Task: estimate the mBEEF result for W2ReSSe5 [Cm].
Answer: N(E) within ~0.2 eV of EF 0.446 states/eV per atom

Task: estimate the DFT-r2SCAN result for ordered Nb0.5Ta0.5Mo2 [Cmm2].
Answer: N(E) within ~0.2 eV of EF 0.521 states/eV per atom, orientationally averaged unscreened plasma frequency 7.099 eV and orientationally averaged ρλ figure of merit 8.196 10⁻¹⁶ Ω m²

Task: estimate the DFT-PBEsol result for orthorhombic copper germanium selenide (-1% (010) biaxial strain).
Answer: N(E) within ~0.2 eV of EF 0.138 states/eV per atom, strain energy 1.700 meV atom⁻¹ and average of the two in-plane principal stresses (tension taken as positive) -1.306 GPa

Task: estimate the MS-B86bl result for Zr2AgAl [Pmmm].
Answer: N(E) within ~0.2 eV of EF 0.868 states/eV per atom and mean Fermi velocity ⟨vF⟩ 3.946 10⁵ m/s

Task: estimate the DFT-HSE06 result for Mo3Ni5 [Pmm2].
Answer: N(E) within ~0.2 eV of EF 0.682 states/eV per atom

Task: estimate the PBEsol+SOC result for RuAu3 [Pm-3m] (remark: doubtful).
Answer: N(E) within ~0.2 eV of EF 1.336 states/eV per atom

Task: estimate the mBEEF result for iridium oxide [P4_2/mnm] (uniaxial strain ε = +2% along [110]).
Answer: N(E) within ~0.2 eV of EF 0.493 states/eV per atom, strain energy 5.516 meV atom⁻¹ and stress along the uniaxial loading direction (positive for tension) 8.654 GPa

Q: What does DFT-PBEsol give for MoGe2C3 [P3m1]?
A: The N(E) within ~0.2 eV of EF is 0.212 states/eV per atom, the Hill shear modulus is 107.8 GPa, the isotropic Young's modulus in the Voigt–Reuss–Hill (VRH) scheme is 273.3 GPa, the elastic stiffness coefficient c11 is 364.9 GPa, the elastic stiffness coefficient c12 is 120.6 GPa and the elastic stiffness coefficient c13 is 94.82 GPa.

Q: What does r²SCAN+rVV10 give for W2Ta3Ni [Cm]?
A: The N(E) within ~0.2 eV of EF is 0.759 states/eV per atom.

Task: estimate the SCAN+rVV10 result for S [R-3m] (at 1.5 GPa).
Answer: N(E) within ~0.2 eV of EF 0.304 states/eV per atom and mean Fermi velocity ⟨vF⟩ 8.792 10⁵ m/s

Q: What does HISS+SOC give for Ti2Te [P6_3/mmc]?
A: The N(E) within ~0.2 eV of EF is 0.488 states/eV per atom.

Task: estimate the DFT-HSE06 result for SrCu2O3 [Cmmm] (uniaxially strained by +3% along [001], zero transverse strain).
Answer: N(E) within ~0.2 eV of EF 0.193 states/eV per atom

Q: What does DFT (LDA) give for MnFePb2 [P4/mmm]?
A: The N(E) within ~0.2 eV of EF is 1.059 states/eV per atom, the mean Fermi velocity ⟨vF⟩ is 3.001 10⁵ m/s, the spin polarisation of the electronic states near the Fermi level is -60.75 % and the largest local magnetic moment (spin contribution) is 3.521 Bohr magnetons.

Q: What does DFT-r2SCAN give for the IrCo2 (001) surface [C2/m] (slab thickness = 11.6 Å)?
A: The N(E) within ~0.2 eV of EF is 0.929 states/eV per atom, the spin polarisation of the electronic states near the Fermi level is -51.81 % and the largest local magnetic moment (spin contribution) is 2.035 Bohr magnetons.

Task: estimate the AM05 result for NbVRu3Si2 [R3m] (+1% biaxial strain in the (0001) plane).
Answer: N(E) within ~0.2 eV of EF 0.131 states/eV per atom

Task: estimate the GFN1-xTB (tight binding) result for Si3Ge6C [R3m].
Answer: N(E) within ~0.2 eV of EF 0.110 states/eV per atom

Q: What does DFT-PBEsol give for alpha-NaHg?
A: The N(E) within ~0.2 eV of EF is 0.367 states/eV per atom.

Q: What does BLYP give for SrIr2As2 [I4/mmm]?
A: The N(E) within ~0.2 eV of EF is 0.491 states/eV per atom.

Q: What does r²SCAN+rVV10 give for CuSiSO2 [Pmc2_1]?
A: The N(E) within ~0.2 eV of EF is 0.300 states/eV per atom and the spin polarisation of the electronic states near the Fermi level is -73.36 %.

Task: estimate the DFT-r2SCAN result for CaGa2Si2 [P63/mmc] (on the lattice of CaAl2Si2) (remark: doubtful).
Answer: N(E) within ~0.2 eV of EF 0.204 states/eV per atom

Task: estimate the AM05 result for Zr2AgAuZn4 [Amm2].
Answer: N(E) within ~0.2 eV of EF 0.478 states/eV per atom

Q: What does DFT-HSE06 give for Sc4PdNi2Cu [R-3m] (+4.5% shear strain between [0001] and [1-100])?
A: The N(E) within ~0.2 eV of EF is 0.485 states/eV per atom, the strain energy is 5.217 meV atom⁻¹ and the τ_shear is 2.207 GPa.

Task: estimate the r²SCAN+D3(BJ) result for TiTe2 [P63mc] (+1.5% biaxial strain in the (0001) plane).
Answer: N(E) within ~0.2 eV of EF 0.443 states/eV per atom, strain energy 3.034 meV atom⁻¹ and average of the two in-plane principal stresses (tension taken as positive) 1.151 GPa

Task: estimate the DFT-PBEsol result for CrMn2Cu [Fm-3m] (remark: doubtful).
Answer: N(E) within ~0.2 eV of EF 0.587 states/eV per atom, mean Fermi velocity ⟨vF⟩ 2.042 10⁵ m/s, spin polarisation of the electronic states near the Fermi level -50.22 % and largest local magnetic moment (spin contribution) 2.168 Bohr magnetons